First-principles data

## lutetium chloride (Pnma)
r²SCAN+D4 results
E_f: -2.55 eV/atom
experimental value: LuCl3 (C2/m): formation enthalpy = -226 kcal/mol, or -2.45 eV/atom (298 K, critical evaluation of experiments)